Formula; Space group; Case; Method; Surface formation energy [J m-2]
MoSi2-type PdTi2; I4/mmm, tetragonal; (101)-oriented surface, outermost layer Ti, subsurface Pd; r²SCAN; 2.21
Ti2Ge; I4/mcm; (312) surface; r²SCAN; 2.04
Cd2SeTe; I-42d; (110) surface, 8.9 Å film; r²SCAN; 0.30
Ni2GdP2; I4/mmm, tetragonal; (102)-oriented surface; r²SCAN; 1.25